A (110)-oriented surface of AlCuSc2 (space group P4/mmm) (top layer AlCuSc2, then AlCuSc2) was studied in r²SCAN, where its vacuum work function equals 3.8 eV. A (101)-oriented surface of ZnRuCa (space group Imma) (top layer Ca, then Ru) was studied in r²SCAN, where its vacuum work function equals 3.0 eV. A (111)-oriented surface of IrZr (space group Pm-3m) (top layer half a plane of Zr, then Ir) was studied in r²SCAN, where its vacuum work function equals 3.2 eV. A (0001)-oriented surface of shandite Sn2Rh3S2 (space group R-3m) (top layer half a plane of Sn, then S) was studied in r²SCAN, where its vacuum work function equals 4.8 eV. A (110)-oriented surface of NiPt4Fe4 (space group I4/mmm) (t_film = 11.4 Å) was studied in DFT-LDA, where its vacuum work function equals 4.9 eV. A (10-10)-oriented surface of AgYSi (space group P-62m) (top layer half a plane of AgYSi, then Ag) was studied in r²SCAN, where its vacuum work function equals 3.6 eV. The (101) surface of YPd2O4 (space group I41/a) (ending in O over O and 3 Pd) was studied in r²SCAN, where its vacuum work function equals 6.1 eV. A (111)-oriented surface of Al18W2Mg3 (space group Fd-3m) (top layer 6 Al, then 3 Al) was studied in r²SCAN, where its vacuum work function equals 4.1 eV.